DFT results

crystal, space group, case, method, remark, result
rhombohedral scandium(III) sulfide (Sc2S3), #148, P = 2 GPa, DFT-PBEsol, -, "lowest zone-center optical phonon frequency (negative if imaginary) 123.8 cm⁻¹; average electronic part of the relative permittivity 8.493; n_avg (long-wavelength limit, mean over directions) 2.914; optical birefringence (extraordinary minus ordinary) -0.126"
tetragonal V4MoAl, #123, P = 6 GPa, hybrid DFT (HSE06), -, lowest zone-center optical phonon frequency (negative if imaginary) 90.48 cm⁻¹
rhombohedral Cu4Ni2Sn3Sb3, #155, +3% isotropic strain within the (11-20) plane, PET-OMat-S (machine-learned potential), -, lowest zone-center optical phonon frequency (negative if imaginary) 63.75 cm⁻¹
monoclinic AlGa2AsO7, #8, -, DFT (r2SCAN), -, "lowest zone-center optical phonon frequency (negative if imaginary) 37.79 cm⁻¹; average electronic part of the relative permittivity 3.283; n_avg (long-wavelength limit, mean over directions) 1.812"
hexagonal Ti3Ir2NiAl3, #189, +3% isotropic strain within the (0001) plane, hybrid DFT (HSE06), -, lowest zone-center optical phonon frequency (negative if imaginary) 95.99 cm⁻¹
rock-salt zirconium carbide, #225, "+2% strain along the [111] axis, no transverse cell relaxation", rev-vdW-DF2, -, lowest zone-center optical phonon frequency (negative if imaginary) 406.3 cm⁻¹
trigonal TiV2SiC4, #156, -, DFT-PBEsol, -, lowest zone-center optical phonon frequency (negative if imaginary) 81.64 cm⁻¹
L12 FePt3, -, "biaxially strained by +1.6% in the (001) plane, cell otherwise fixed", PET-OMat-S (machine-learned potential), not the ground state, lowest zone-center optical phonon frequency (negative if imaginary) 94.34 cm⁻¹
trigonal Cd3Sn3S4Se2, #156, -, PET-OMat-S (machine-learned potential), -, lowest zone-center optical phonon frequency (negative if imaginary) 26.88 cm⁻¹
monoclinic In4BAs2PSb2, #8, "biaxially strained by -2.4% in the (001) plane, cell otherwise fixed", DFT (r2SCAN), -, lowest zone-center optical phonon frequency (negative if imaginary) 27.83 cm⁻¹
TiAuZnIn, F-43m, -, PET-OMAD-S (machine-learned potential), -, lowest zone-center optical phonon frequency (negative if imaginary) 101.8 cm⁻¹
monoclinic CsRb2Ir3S6, #8, -, DFT-PBEsol, -, lowest zone-center optical phonon frequency (negative if imaginary) 73.21 cm⁻¹